First-principles data

compound  space group  theory  result
YRhAuIn  Pmmm  optB88-vdW  unit-cell volume 80.35 Å³; number of formula units Z 1
RbKCa2F6  Fm-3m  PBE  unit-cell volume 728.0 Å³; number of formula units Z 4
MgCd2Zn2O5  F222  r²SCAN  unit-cell volume 541.2 Å³; number of atoms in the cell 40; volume per atom 13.53 Å³
Pt2Zn  Pmma  r²SCAN  unit-cell volume 525.6 Å³; number of atoms in the cell 36